Within r²SCAN, Sr2Ni3PdAs4 (space group No. 115) is found to have a mean atoms-in-molecules (AIM) charge on Sr of 1.39 e, a mean atoms-in-molecules (AIM) charge on Ni of -0.06 e, a mean atoms-in-molecules (AIM) charge on Pd of -0.37 e and a mean atoms-in-molecules (AIM) charge on As of -0.56 e.